Computed values

When cubic copper manganese telluride CuMn$_{5}$Te$_{8}$ (space group F$\bar{4}$3m) (double counting: fixed, kelvin: 600) is calculated with r2SCAN+DMFT at 600 K with a fixed double counting, paramagnetic, the band gap of the paramagnetic state from DMFT is 0.0 eV, the maximum persistent local moment μ$_{loc}$ (one Cartesian component, paramagnetic DMFT) is 4.07 Bohr magnetons and the maximum DMFT instantaneous local moment √⟨m_z²⟩ is 4.16 Bohr magnetons.
When a film of Li(110) [Im$\bar{3}$m] on Ti$_{2}$InN(10$\bar{1}$1) [P6$_{3}$/mmc] is calculated with r2SCAN+rVV10, the ideal work of separation is 1.80 J m-2, the shortest interatomic distance across the interface is 1.93 Å and the contact potential difference Φ(film) − Φ(substrate) is -1.02 eV.
We ran r2SCAN+rVV10 on alpha-MoHg$_{2}$O$_{4}$ (T/K = 600) and found that its phonon thermal conductivity along the a axis is 1.2 W/m·K, its lattice thermal conductivity along [010] is 0.62 W/m·K and its κ$_{L}$ along c is 1.3 W/m·K.
We ran GGA-PBEsol on CdMgSeTe (space group R3m) and found that its second-order elastic constant C$_{13}$ is 28.72 GPa, its second-order elastic constant C$_{33}$ is 66.03 GPa, its second-order elastic constant C$_{44}$ is 11.68 GPa, its isotropic Poisson ratio (VRH) is 0.353, its isotropic aggregate V$_{P}$ is 3.604 km s⁻¹ and its polycrystalline shear wave velocity is 1.717 km s⁻¹.
When alpha-Ti is calculated with GGA-PBEsol, the K$_{0}$ is 119 GPa. Experimentally, Ti (P63/mmc) has a bulk modulus of 110 GPa (polycrystal, 99.0% Ti, annealed bar).
We ran r2SCAN+rVV10 with HSE06 band edges on P6/mmm VB2(10-12) on P-4m2 HgCdTe2(001) [zincblende (100)] (remark: this method failed a lab check: a barrier's change between two metals on one substrate) and found that its n-SBH is -0.31 eV and its p-SBH is 0.74 eV.
When tetragonal BaRhPdSn$_{2}$ intermetallic (space group P4/nmm) is calculated with r²SCAN, the intrinsic resistivity at 300 K is 26 uOhm cm.
When tetragonal rubidium sodium oxide RbNaO (space group P4/nmm) is calculated with rev-vdW-DF2, the E$_{form}$ is -1.2 eV atom⁻¹.
We ran r²SCAN on cubic Zr$_{3}$PbO$_{4}$F$_{6}$ (space group Fm$\bar{3}$m) and found that its modulus of rigidity is 73.2 GPa, its elastic modulus is 193 GPa, its Poisson ratio (ν) is 0.32, its ρ is 6.67 g/cc, its modulus of hydrostatic compression is 175 GPa and its universal anisotropy index (5G_V/G$_{R}$ + K$_{V}$/K$_{R}$ − 6) is 0.06.
When tetragonal Zn$_{2}$Mg$_{2}$Te$_{3}$Se (space group P$\bar{4}$m2) is calculated with r²SCAN, the ρ is 4.55 g/cc, the formation energy ΔE$_{cp}$ relative to the most competing phases is 18 meV atom⁻¹ and the atomisation energy per atom is 2.86 eV atom⁻¹.
We ran r2SCAN+rVV10 on a film of MgAu(110) [Pm$\bar{3}$m] on WSe$_{2}$(0001) [P6$_{3}$/mmc] (remark: this method failed a lab check: work of separation) and found that its ideal work of separation is 0.54 J m-2.
When orthorhombic Y$_{2}$Cu$_{2}$Zn intermetallic (space group Immm) is calculated with r²SCAN, the mean atomic volume is 20 A^3/atom.
We ran r²SCAN on W_Ti at the TiN(001)/Si(001) interface (1.35 x 10^14 cm^-2) (remark: an idealized interface; this method failed its lab check) and found that its change in n-type Schottky barrier height (doped − undoped) is -0.02 eV.
When monoclinic Be$_{2}$K$_{2}$Si$_{3}$O$_{9}$ (space group P2$_{1}$/c) is calculated with r²SCAN, the K$_{0}$ is 79 GPa.
We ran HSE on a (001)-oriented surface of monoclinic AuAsTe (space group C2/m) (13.1 Å thin film) (remark: doubtful) and found that its surface electron affinity χ is 4.5 eV.
When monoclinic Mn$_{3}$AsCl$_{2}$Br (space group Pm) (biaxial ε$_{∥}$ = -1%, (010) plane) is calculated with r²SCAN, the density of states N(E) averaged over approximately E$_{F}$ ± 0.2 eV is 0.477 states/eV per atom, the spin polarisation near the Fermi level is -79.38 % and the largest local magnetic moment (spin contribution) is 4.455 Bohr magnetons.
We ran r²SCAN on ZrNi2P2 (space group I4/mmm) (+0.5% biaxial strain in the (100) plane) and found that its minimum optical phonon frequency ω$_{min}$ at the Γ point (imaginary modes negative) is 146.8 cm⁻¹.
When orthorhombic Be$_{2}$BO$_{4}$H (space group Pbca) is calculated with r2SCAN + SOC, the r²SCAN energy gap with spin-orbit interaction is 6.54 eV.
We ran r2SCAN+rVV10 on the 119Sn Mössbauer spectrum of BaSn3S4 (space group Pm) and found that its average Mössbauer isomer shift (IS) referenced to CaSnO$_{3}$ or SnO$_{2}$ is 3.14 mm/s.
We ran r²SCAN on rhombohedral InZnPS (space group R3m) and found that its electron–LO-phonon coupling constant α$_{e}$ is 0.347, its conduction-band polaron binding energy is 13 meV, its electron polaron mass is 0.16 m₀, its Frohlich coupling strength for holes is 0.625, its binding energy of the hole polaron is 24 meV and its effective mass of the hole polaron is 0.55 m₀.
When CoRu2Sb (space group Fm-3m) (+3% biaxial strain in the (111) plane, other dimensions held) is calculated with rVV10, the calculated electronic band gap is 0.0 eV.
When a film of V$_{2}$MoO$_{8}$(010) [Cmm2] on BaTiO$_{3}$(110) [P4mm] is calculated with r2SCAN+rVV10, the shortest interatomic distance across the interface is 1.79 Å.
We ran PBEsol+U on delafossite YCuO2 (space group R-3m) and found that its calculated smallest valence-to-conduction band gap at the same k-point is 3.492 eV.
When rhombohedral Sc$_{4}$Ir$_{3}$ intermetallic (space group R$\bar{3}$m) is calculated with r²SCAN, the density of states N(E) averaged over approximately E$_{F}$ ± 0.2 eV is 0.585 states/eV per atom.